Computed values

r²SCAN predicts that Ag4MnSb2S6 (P21/c) has a heat capacity at constant volume (50 K) of 133 J/(mol K), a heat capacity at constant volume (100 K) of 216 J/(mol K), a heat capacity at constant volume (200 K) of 285 J/(mol K), a heat capacity at constant volume (298 K) of 304 J/(mol K), a heat capacity at constant volume (600 K) of 318 J/(mol K) and a heat capacity at constant volume (1000 K) of 322 J/(mol K).